We ran MACE-MPA-0 (machine-learned potential) on BaPbZr2O6 (space group Amm2) and found that its unit cell volume (Z = 2) is 306.8 Å³.

We ran r2SCAN meta-GGA on CsBaAlF6 (space group F-43m) and found that its unit cell volume is 589.0 Å³ and its number of atoms in the cell is 36.

We ran DFT (PBEsol) on Al2Ga3NSb4 (space group Imm2, orthorhombic) and found that its unit cell volume is 482.1 Å³ and its number of atoms in the cell is 20.

We ran MACE-MPA-0 (machine-learned potential) on O8Te3Zn2 (space group C2/c, monoclinic) and found that its unit cell volume (Z = 4) is 805.1 Å³.

When marcasite-type FeSe2 (space group Pnnm) is calculated with PBE+D3(BJ), the unit cell volume is 96.55 Å³ and the number of atoms in the cell is 6.

We ran PET-OMAD-S (machine-learned potential) on Al3Ca2Ga5 (space group Amm2, orthorhombic) and found that its unit cell volume is 402.2 Å³, its number of formula units Z is 2 and its volume per atom is 20.11 Å³.

When CoMn2Ni (space group P4/mmm, tetragonal) is calculated with MEAM (force field) (remark: doubtful: it relaxed to a cell whose proportions differ from the given one's by over 8%), the unit cell volume (4 atoms) is 45.94 Å³ and the volume per atom is 11.48 Å³.

When Ge3Sn2SiN8 (space group Pm) is calculated with DFT (PBE), the unit cell volume is 191.9 Å³ and the number of formula units Z is 1.

When LuSe4Ta (space group P2/c, monoclinic) is calculated with rev-vdW-DF2, the unit cell volume is 291.1 Å³, the number of formula units Z is 2 and the volume per atom is 24.26 Å³.

We ran r²SCAN+rVV10 on F8MnNi2 (space group P-1, triclinic) and found that its unit cell volume is 127.2 Å³, its number of atoms in the cell is 11 and its volume per atom is 11.56 Å³.

When tetragonal BaC2 is calculated with r²SCAN+rVV10, the unit cell volume (Z = 2) is 136.6 Å³.

We ran r2SCAN meta-GGA on Ba2Cu2Mg3 (space group C2/m, monoclinic) and found that its unit cell volume (14 atoms) is 388.8 Å³.